First-principles data

Q: What does PBEsol+DMFT at 600 K with a fixed double counting, paramagnetic give for Co2Ni3Zn5 (P4/mmm) (double counting: fixed, kelvin: 600)?
A: The mass enhancement by DMFT is 2.5, the electronic heat capacity coefficient γ by DMFT, per formula unit is 48.8 mJ/(mol K²), the paramagnet's largest lasting local moment along one axis by DMFT is 0.9 μB and the largest instantaneous local moment along one axis by DMFT is 1.52 μB.

Task: estimate the PBEsol+DMFT at 600 K with a fixed double counting, paramagnetic result for Ti3Fe2Co2Sn (R-3m) (double counting: fixed, kelvin: 600).
Answer: mass enhancement by DMFT 1.7, electronic heat capacity coefficient γ by DMFT, per formula unit 29.3 mJ/(mol K²), paramagnet's largest lasting local moment along one axis by DMFT 0.4 μB and largest instantaneous local moment along one axis by DMFT 1.69 μB

Task: estimate the PBEsol+DMFT at 600 K, paramagnetic result for BaMnN$_{2}$ (Cmce).
Answer: mass enhancement by DMFT 1.8, electronic heat capacity coefficient γ by DMFT, per formula unit 16.3 mJ/(mol K²), largest instantaneous local moment along one axis by DMFT 2.11 μB, paramagnet's largest lasting local moment along one axis by DMFT 0.8 μB and paramagnet's gap by DMFT 0.0 eV